Simulation summary

| formula | symmetry | case | functional | result |
|---|---|---|---|---|
| AgAlSe4Zn2 | I-42m | H interstitial (H_i) | r2SCAN with HSE06 band edges | zero phonon line (electron capture at charge 0) 1.11 eV; relaxation energy (electron capture at charge 0) 1.02 eV; mean phonon energy (electron capture at charge 0) 63 meV; classical barrier to nonradiative capture (electron capture at charge 0) 0.00 eV |
| NaNO3(0001)/WSe2(0001) | - | - | r2SCAN+rVV10 with HSE06 band edges | valence offset (film less substrate) -2.45 eV; conduction offset (film less substrate) 1.26 eV |
| Cr5NiRhV | Pmm2 | - | PBEsol | net moment 0.08 μB/atom |
| BaF8Sc2 | C2/m | T = 300 K | r²SCAN | lattice thermal conductivity 3.2 W/(m K); isotopically pure lattice thermal conductivity 3.2 W/(m K); lattice thermal conductivity in 100 nm grains 2.7 W/(m K); lattice thermal diffusivity 1.1 mm²/s; isochoric heat capacity 2.87 MJ/(m³ K); heat capacity weighted anharmonic linewidth percent of frequency 4.1 |
| beta-zinc molybdate | - | O vacancy diffusion, ion charge: -2, path: the easiest | r2SCAN on a learned potential's paths | migration barrier 1.03 eV |
| BaCa2PSb | P4mm | - | r2SCAN+rVV10 | energy of formation -1.23 eV/atom |
| In6O12Pu | R-3 | - | r2SCAN+U | sizes of spin moments (with spin-orbit coupling, Pu) 1.96 μB; net spin moment (with spin-orbit coupling) 1.89 μB per formula unit |
| Ge4Ir3MgY2 | P-4m2 | - | r²SCAN | interband ε2 (3 eV) 9.6; interband ε2 (5 eV) 8.4 |